{"compound": "SnGeO3", "space_group": "R-3", "method": "HSE06+D3", "net spin moment [Bohr magnetons per atom]": 0.0}